When Ti4V9 (space group R-3m) is calculated with DFT-r2SCAN, the magnetization is 0.17 T and the spin polarisation P(E_F) is -26 %. When Lu2HfN3 (space group P-3m1) is calculated with SOGGA11, the density of states within about 0.4 eV of the Fermi energy is 0.169 states/eV per atom. We ran G0W0+BSE on CdB2O4 (cadmium metaborate) (space group I4/m) ([001] axis strained by -3.6%, remaining dimensions unchanged) and found that its binding energy of the lowest Q = 0 exciton is 0.720 eV and its n_BSE(589 nm) is 1.792. When MgPdAu2 (space group P4/mmm) is calculated with DFT-r2SCAN, the average partial charge on magnesium by Bader partitioning is 1.63 e, the average partial charge on palladium by Bader partitioning is -0.39 e and the average partial charge on gold by Bader partitioning is -0.62 e. When PtS2 (space group Fd-3m) is calculated with DFT-HSE06, the calculated band gap E_g is 2.13 eV. As measured, PtS2 (P-3m1) has a band gap of 0.95 eV. When BaSbO(BO3) (space group Pnma) is calculated with r²SCAN shifted to the HSE06 gap, the index of refraction for a-polarized light (589 nm) is 1.90, the refractive index n_b at 589 nm is 2.05 and the refractive index n in the crystallographic c direction at λ = 589 nm is 1.91. We ran DFT-r2SCAN on Y3FeZn (space group C2/m) and found that its electric field gradient V_zz at Fe is -1.95 ×10²¹ V/m², its η of the EFG at Fe is 0.82, its electric field gradient V_zz at Zn is 3.87 ×10²¹ V/m², its η of the EFG at Zn is 0.27, its absolute value of eQV_zz/h at the zinc nucleus is 11.4 MHz and its highest-frequency Zn NQR line is 3.37 MHz. We ran DFT (LDA) on VRu3 (space group Pm-3m) (at the lattice parameters of VCo3) and found that its density of states within about 0.2 eV of the Fermi energy is 0.813 states/eV per atom and its mean Fermi speed is 6.126 10⁵ m/s. We ran DFT-r2SCAN on the (102) face of Sr5LaV2O7N3 (space group P2_1) and found that its r2SCAN molecular adsorption energy of H2 is -0.16 eV. When YIn2Sn2 (space group Cmcm) is calculated with DFT-r2SCAN, the Sn 5s electron count per atom (filled states) is 1.5, the barycentre of the filled part of the Sn 5s band referenced to the Fermi energy is -7.09 eV, the Sn 5p electron count per atom (filled states) is 2.6 and the barycentre of the filled part of the Sn 5p band referenced to the Fermi energy is -2.68 eV. When CaZnAl (space group Imm2) is calculated with DFT-r2SCAN, the maximum ρλ over the transport axes is 23.3 ×10⁻¹⁶ Ω m². We ran DFT-r2SCAN on Ag2ZnAl (space group P4/mmm) and found that its Ag 4d electron count per atom (filled states) is 9.8, its barycentre of the filled part of the Ag 4d band referenced to the Fermi energy is -6.00 eV, its Zn 3d electron count per atom (filled states) is 10, its barycentre of the filled part of the Zn 3d band referenced to the Fermi energy is -8.16 eV, its Al 3p electron count per atom (filled states) is 2.9 and its barycentre of the filled part of the Al 3p band referenced to the Fermi energy is -4.04 eV. We ran DFT-r2SCAN on Sc3Ru3Ge2P (space group P-62m) and found that its density of states at the Fermi level is 0.40 per eV per atom. We ran DFT-r2SCAN on MgPdPt2B (space group P4/mmm) and found that its spectral reflectance R(λ) at 450 nm is 55 %, its spectral reflectance R(λ) at 550 nm is 60 %, its spectral reflectance R(λ) at 633 nm is 57 % and its spectral reflectance R(λ) at 650 nm is 56 %. We ran DFT-r2SCAN on RhZnGa (space group Pmmm) (remark: metallic, and in good metals electrons carry most of the heat) and found that its B/G is 2.25, its longitudinal acoustic velocity is 5.16 km s⁻¹, its transverse acoustic velocity is 2.73 km s⁻¹, its mean sound velocity v_m is 3.05 km s⁻¹, its Θ_D is 355 K and its minimal lattice thermal conductivity (k_min) is 0.90 W/(m·K). We ran r²SCAN+rVV10 with HSE06 band edges on an orthorhombic As2SO6(001)/tetragonal Ba2ZrO4(001) junction and found that its valence band discontinuity ΔE_v (positive if higher in the film) is -0.94 eV and its conduction band discontinuity ΔE_c (positive if higher in the film) is 0.17 eV. When CsKNp2O7 (space group P4/mmm) is calculated with DFT-HSE06, the calculated E_g^dir is 3.20 eV. We ran r²SCAN+U on Ga2V2O7 (space group C2/c) (at T = 300 K) and found that its single-grain lattice thermal conductivity κ_l (a axis, 100 nm grain) is 2.8 W/(m·K), its single-grain lattice thermal conductivity κ_l (b axis, 100 nm grain) is 2.5 W/(m·K) and its phonon thermal conductivity in the c direction inside one 100 nm grain is 2.7 W/(m·K). We ran DFT-r2SCAN on RbHo(SO4)2 (space group P-3) and found that its electron effective mass in the ab plane is 0.63 m_0 and its electron mass parallel to the c-axis is 0.56 m_0. We ran DFT-r2SCAN on Hf4NiCuAs2 (space group Pm) and found that its local magnetic moment on Ni is 0.11 μB. We ran DFT-HSE06 on LiCaPuF8 (space group C2) and found that its calculated band gap E_g is 3.20 eV. When NbFe4P2 (space group P42/mnm) is calculated with DFT-r2SCAN, the Im ε_inter at ħω = 0.5 eV is 88, the Im ε_inter at ħω = 0.75 eV is 54, the Im ε_inter at ħω = 1 eV is 33, the Im ε_inter at ħω = 1.25 eV is 30, the Im ε_inter at ħω = 1.5 eV is 29 and the Im ε_inter at ħω = 2 eV is 23. When Ba8PtAu4 (space group R-3m) is calculated with DFT-r2SCAN, the Fermi-level DOS including spin-orbit effects is 0.58 per eV per atom. We ran DFT-r2SCAN on In6SnBi (space group P4/mmm) (remark: elastically unstable) and found that its density ρ is 7.67 g cm⁻³.